Simulation summary

crystal & space group & system & method & remark & surface formation energy [J/m²] \\
\hline
Cu2 Ir3 (10$\bar{1}$1) surface & R$\bar{3}$m, No. 166 & slab thickness = 4.6 Å & CHGNet 0.3.0 (machine-learned potential) & doubtful: the cells may differ in a second way, such as a distortion that only some of them made, so their differences needn't come from the stated change & 1.7 \\